Within r²SCAN+D4, Cs$_2$HfF$_6$ [P-3m1, #164] is found to have an enthalpy of formation of -3.74 eV atom⁻¹.